Calculated properties

## L21 Pd<sub>2</sub>MnSn
optB86b-vdW results
unit cell volume (Z = 4): 258.2 Å³

## AgScS<sub>2</sub> in R3m
DFT-r2SCAN results
unit cell volume (hexagonal axes, Z = 3): 250.4 Å³

## Zr<sub>2</sub>Rh<sub>5</sub>Al in Pbam
DFT-r2SCAN results
unit cell volume: 244.2 Å³
number of atoms in the cell: 16

## UO<sub>2</sub>(SO<sub>4</sub>) in I-43d
DFT-r2SCAN results
cell volume V: 1473 Å³
number of atoms in the cell: 96

## In in R-3m
DFT-PBE results
remark: doubtful: it relaxed to a cell whose proportions differ from the given one's by over 8%
conventional cell volume (hexagonal axes, 3 atoms): 82.16 Å³

## SrPt3Be2 in P6/mmm
DFT-r2SCAN results
cell volume V: 93.84 Å³
number of atoms in the cell: 6

## Ta2Pt3S8 in Pbam
DFT-r2SCAN results
conventional cell volume: 537.7 Å³
number of formula units Z: 2
volume per atom: 20.68 Å³

## Cu<sub>2</sub>ZnCl<sub>4</sub> in I-42m
DFT-HSE06 results
unit cell volume: 321.8 Å³
number of formula units Z: 2
volume per atom: 22.99 Å³

## SrCa<sub>5</sub>Ir<sub>2</sub>O<sub>12</sub> in P1
MACE-MPA-0 (machine-learned potential) results
volume of the unit cell: 291.8 Å³
number of formula units Z: 1

## spinel ZnGa<sub>2</sub>O<sub>4</sub> in Fd-3m
PBEsol, at 300 K with vibrations, on the crystal relaxed again in that results
conventional cell volume: 586.3 Å³
number of formula units Z: 8

## FePtSn in Amm2
DFT-PBE results
volume of the conventional unit cell: 209.3 Å³
number of atoms in the cell: 12
volume per atom: 17.44 Å³

## K<sub>2</sub>NiF<sub>6</sub> in Fm-3m
DFT-PBEsol results
unit cell volume: 524.2 Å³
number of atoms in the cell: 36